At the DFT (PBEsol) level, the (101) Mg4AgGa5 surface [P4/mmm] (8.9-Å-thick slab) (remark: doubtful) shows an E_surf of 0.88 J m-2. At the DFT (r2SCAN) level, the (01-1) surface of Na4SnO4 (sodium orthostannate) [P-1] shows an E_surf of 0.60 J m-2. According to MEAM (force field), the (110) surface of VPd [P4/mmm] (3.8 Å film) has an E_surf of 2.37 J m-2. At the DFT (r2SCAN) level, the (001) CsBiMn4Te3 surface [Amm2] shows an E_surf of 0.13 J m-2. At the r²SCAN+rVV10 level, the (001) SnSbSe3 surface [P21/m] (outermost layer 2 Se, subsurface Sb) shows an E_surf of 0.17 J m-2. According to DFT (r2SCAN), the (100) L21 Fe2VSi surface (outermost layer a half-occupied layer of VSi, subsurface 2 Fe) has an E_surf of 2.97 J m-2. At the DFT (r2SCAN) level, the (100) surface of RbB3O5 (rubidium triborate) [P212121] shows an E_surf of 0.27 J m-2. According to DFT (r2SCAN), the (10-10) Sc2InO surface [P63/mmc] has an E_surf of 1.10 J m-2. According to DFT (r2SCAN), the (110) V4Mo5 surface [C2/m] (3.7-Å-thick slab) has an E_surf of 3.13 J m-2. At the DFT (r2SCAN) level, the (111) surface of Lu2ZnSe4 [Fd-3m] shows an E_surf of 0.67 J m-2. According to DFT (r2SCAN), the (101) CsTa(PO4)2 surface [C2/m] (outermost layer O, subsurface O and 2 O) has an E_surf of 0.65 J m-2. At the EAM (force field) level, the (10-10) Fe2Co2PtNi surface [P-3m1] (14.0-Å-thick slab) shows an E_surf of 2.29 J m-2.